Simulation summary

[r²SCAN] SnGeSSe in P2/m: cell volume (8 atoms) = 186.8 Å³
[r²SCAN] ScVO₄ in P2/c: unit cell volume (Z = 2) = 122.4 Å³
[PET-OMat-S (machine-learned potential)] MgRhSb in F-43m: unit cell volume = 244.3 Å³, number of atoms in the cell = 12
[PBE+U] cuprite (Cu₂O): volume of the unit cell (6 atoms) = 83.14 Å³, volume per atom = 13.86 Å³
[r²SCAN+U+rVV10] Cs2MoI6 in Fm-3m: unit-cell volume = 1495 Å³, number of atoms in the cell = 36, volume per atom = 41.52 Å³
[PET-OMAD-S (machine-learned potential)] Y₆GaC₂Pb in P4/mmm: unit cell volume (Z = 1) = 225.5 Å³, volume per atom = 22.55 Å³
[r²SCAN] Sc₄HfTiIr₆ in C2/m: unit cell volume (24 atoms) = 395.3 Å³, volume per atom = 16.47 Å³
[MACE-MPA-0 (a learned potential that was trained on PBE), at its own relaxed structure and not DFT's] rocksalt EuS in Fm-3m: unit-cell volume = 201.0 Å³, number of atoms in the cell = 8